We ran r2SCAN+U on FeCrO4F in C2/c and found that its magnetic moment per formula unit is 0.00 μB.
We ran HSE on Zn6PdO8 in Fm-3m and found that its magnetic moment per formula unit is 0.00 μB.
We ran r2SCAN+rVV10 on GeHInSe4 in P2, #3 and found that its magnetic moment per formula unit is 0.00 μB.
When I2OPo in P21/m, #11 is calculated with r2SCAN+rVV10, the magnetic moment per formula unit is 0.00 μB.
When HoFe3Zn2 in P6/mmm is calculated with LDA (VWN) (remark: another spin order may be lower), the magnetic moment per formula unit is 8.87 μB.
When KGaS2 (potassium thiogallate) in I-42d, #122 is calculated with r2SCAN+rVV10, the magnetic moment per formula unit is 0.00 μB.
We ran r²SCAN on CaCo5As3 in Cmcm and found that its magnetic moment per formula unit is 0.00 μB.
We ran r2SCAN+rVV10 on Ca3HfP2Se2 in Cmmm, #65 and found that its magnetic moment per formula unit is 0.00 μB.
We ran r²SCAN on B4HNiW4 in Immm, #71 and found that its magnetic moment per formula unit is 0.00 μB.
When P4TiW3 in P-6m2, #187 is calculated with r²SCAN, the magnetic moment per formula unit is 0.00 μB.
We ran r²SCAN on AgAlF6Mg in Pmc21, #26 and found that its magnetic moment per formula unit is 0.00 μB.
We ran r²SCAN on GaPt2 in Fm-3m, #225 and found that its magnetic moment per formula unit is 0.00 μB.
When Co2LaMn in R-3m, #166 is calculated with HSE (remark: doubtful: it relaxed to a cell whose proportions differ from the given one's by over 8%; other calculations of this phase find no net moment), the magnetic moment per formula unit is 7.40 μB.
We ran r²SCAN on Ba6Gd2O18Te3 in R-3m, #166 (remark: the magnetic order is undecided) and found that its magnetic moment per formula unit is 0.00 μB.
We ran r²SCAN on AuMg2Zr in P-3, #147 and found that its magnetic moment per formula unit is 0.00 μB.
We ran r²SCAN on MnNiS2 in P-3m1, #164 and found that its magnetic moment per formula unit is 7.0 μB.
We ran r²SCAN on LaSiBO5 in P3121 and found that its magnetic moment per formula unit is 0.00 μB.
When As3Ge3Li in R3m, #160 is calculated with r2SCAN+rVV10, the magnetic moment per formula unit is 0.00 μB.
We ran revTPSS on CoMnNi in P3m1, #156 (remark: another spin order may be lower) and found that its magnetic moment per formula unit is 4.97 μB.
We ran r²SCAN on AlSb3Ti2 in P-4m2, #115 and found that its magnetic moment per formula unit is 0.00 μB.
When SnNbS3 in P21/c is calculated with r²SCAN, the magnetic moment per formula unit is 0.00 μB.
We ran r2SCAN+rVV10 on H4MgNa2 in I4/mmm, #139 and found that its magnetic moment per formula unit is 0.00 μB.
When FMgRbS in I-4m2, #119 is calculated with r2SCAN+rVV10, the magnetic moment per formula unit is 0.00 μB.
We ran PBEsol+SOC on MnO4Ti in I-4m2, #119 and found that its magnetic moment per formula unit is 3.00 μB.
We ran r²SCAN on F6MnSr in R-3, #148 (remark: the magnetic order is undecided) and found that its magnetic moment per formula unit is 3.00 μB.
When Gd3Ga5O12 (gadolinium gallium garnet) in Ia-3d, #230 is calculated with HSE (remark: in its own antiferromagnetic order), the magnetic moment per formula unit is 0.00 μB.
When Fe8MnSc3 in R3m, #160 is calculated with r²SCAN, the magnetic moment per formula unit is 19.51 μB.
When Y2AlCrO6 in P21/c is calculated with r2SCAN+U (remark: the magnetic order is undecided), the magnetic moment per formula unit is 3.0 μB.
We ran r2SCAN+U on AlMnO5Tl in Pbam, #55 and found that its magnetic moment per formula unit is 0.00 μB.
We ran r²SCAN on Au4Fe in I4/m, #87 and found that its magnetic moment per formula unit is 0.00 μB.
When VO2F in Cm is calculated with r2SCAN+U+rVV10, the magnetic moment per formula unit is 0.00 μB.
When La3Ni2O9Ta in P-3m1, #164 is calculated with r2SCAN+U, the magnetic moment per formula unit is 0.00 μB.